First-principles data

orthorhombic Sr3Au2Ga9 (space group Immm) was studied in r2SCAN, where its states at the Fermi level equals 0.30 per eV per atom.

Within r²SCAN+U, CuTiTeO6 (space group C2/c) is found to have a Curie Weiss temperature of -14 K.

tetragonal Ag2AlBSe4 (space group I-4) was studied in r2SCAN, where its electron mass (in the ab plane) equals 0.17 m_e and its electron mass (along c) equals 0.16 m_e.

Within r²SCAN+rVV10, melt-quenched amorphous Zn0.54Ga0.46O1.23 (remark: a learned potential made the glass) is found to have an electronic dielectric constant of 3.78 and a static dielectric constant of 11.6.

H2AlBr5 (space group P1) was studied in HSE06+D3, where its volume equals 30.6 Å³ per atom.

BaSc2F8 (space group C2) was studied in r2SCAN, where its distance to the next valence band equals 0.14 eV.

C10H4N2S2 (space group P-1) (+1% biaxial strain in the (010) plane) was studied in HSE06+D3 (remark: doubtful), where its mean electron effective mass equals 2.42 electron masses.

Within r2SCAN, the V 2p core level of Cu3VSe4 (space group P-43m) (reference: vanadium, in space group 229) is found to have a binding energy from the valence band top of 513.71 eV, a binding energy shift of 1.61 eV, an initial state part of the shift of 1.12 eV and a screening part of the shift of 0.50 eV.

Within r2SCAN, monoclinic Nd2MgIrO6 (space group P21/c) is found to have an elastic constant (C11) of 243 GPa, an elastic constant (C12) of 166 GPa, an elastic constant (C13) of 113 GPa, an elastic constant (C22) of 228 GPa, an elastic constant (C23) of 116 GPa and an elastic constant (C33) of 299 GPa.

Within r²SCAN+rVV10 with HSE06 band edges, P212121 As2O5(110) on Fddd RuGa2(010) is found to have a valence offset (film less substrate) of -3.64 eV and a conduction offset (film less substrate) of -0.44 eV.

Within r²SCAN+rVV10, single-layer WSSe (S side down) in contact with Ti(11-20) (remark: the sheet didn't stay whole) is found to have a unrelaxed work of separation of 3.497 J/m², a spacing of 1.687 Å, a work function of the contact of 3.327 eV and a change of vacuum level on adding the sheet of 0.770 eV.

Er2B2O5Cl2 (space group Pbam) was studied in r2SCAN, where its mean Bader basin volume (Er) equals 13.2 Å³, its mean Bader basin volume (B) equals 1.7 Å³, its mean Bader basin volume (O) equals 16.7 Å³ and its mean Bader basin volume (Cl) equals 34.2 Å³.

tetragonal Li2InGaSe4 (space group I-4) was studied in r²SCAN+rVV10, where its density equals 4.37 g/cm³, its energy above competing phases equals 0 meV/atom and its cohesive energy equals 3.49 eV/atom.

tetragonal La2HfScGa4 (space group P4/mmm) was studied in r2SCAN, where its volume equals 22.2 Å³ per atom.

Within r²SCAN+rVV10, C17H8F3N5 (space group P-1) is found to have an energy above hull of 384 meV/atom, a cohesive energy of 5.41 eV/atom and a density of 1.60 g/cm³.

Within r2SCAN, tetragonal ScCoIr2B (space group P4/mmm) is found to have a plasma frequency of 3.52 eV, a rms Fermi velocity of 4.67 ×10⁵ m/s, a resistivity times mean free path of 20.3 ×10⁻¹⁶ Ω m², a lowest plasma frequency of 2.72 eV, a highest plasma frequency of 4.72 eV and a resistivity times mean free path along best axis of 12.9 ×10⁻¹⁶ Ω m².

Within r²SCAN+U+rVV10, rhombohedral Rb2NiMnCl6 (space group R-3m) is found to have a hole mass (in the ab plane) of 2.3 m_e and a hole mass (along c) of 5.5 m_e.

trigonal Ba3Mg2Au4Ga2 (space group P-3m1) was studied in r2SCAN, where its colour CIELAB (L*) equals 85, its colour CIELAB (a*) equals -2, its colour CIELAB (b*) equals -2 and its colour CIELAB (C*) equals 4.

orthorhombic KCu2VSe4 (space group Ama2) was studied in r²SCANh, where its computed band gap equals 1.65 eV.

Al4P3As (space group R3m) was studied in HSE06, where its computed band gap equals 2.02 eV.

amorphous Si86C14 at 2.431 g/cm³ was studied in r²SCAN+rVV10 (remark: a learned potential made the glass; this method failed its lab check; its conductivities tend to be low), where its Allen-Feldman thermal conductivity at 300 K equals 0.726 W/(m K) and its thermal diffusivity at 300 K equals 0.405 mm²/s.

Within r2SCAN, V12RhGa3 (space group Pmmm) is found to have a states at the Fermi level of 1.03 per eV per atom.

Within HSE06, trigonal RbLiZrF6 (space group P312) is found to have a computed smallest direct gap of 9.418 eV.

triclinic LiTaWN4 (space group P-1) was studied in r2SCAN, where its density equals 8.05 g/cm³ and its cohesive energy equals 6.08 eV/atom.